Computed values

| crystal | space group | method | heat of formation [eV per atom] |
|---|---|---|---|
| rhombohedral ordered PtTe0.5Se0.5 | R3m, #160 | r2SCAN | -0.31 |
| cubic Ba3AlO | Pm-3m, #221 | TM | -1.12 |
| monoclinic ordered Sr0.5Ca0.5O2 | C2/m, #12 | r2SCAN | -2.09 |
| tetragonal CrPt6Pb | P4/mmm, #123 | PBEsol | -0.13 |
| tetragonal ZrCoAl5 | P4/mmm, #123 | r2SCAN | -0.49 |
| KCaGeBr5 | C2/c | r²SCAN+rVV10 | -1.53 |
| rhombohedral Rb2Mo(IO3)6 | R-3, #148 | r2SCAN | -0.74 |
| CaYSe2 | R-3m | r²SCAN+rVV10 | -2.17 |